First-principles data

With r2SCAN, we obtain for Ti3V4Mo2 (space group C2/m) an avg. Bader charge (Ti) of 0.89 e, an avg. Bader charge (V) of 0.01 e and an avg. Bader charge (Mo) of -1.36 e.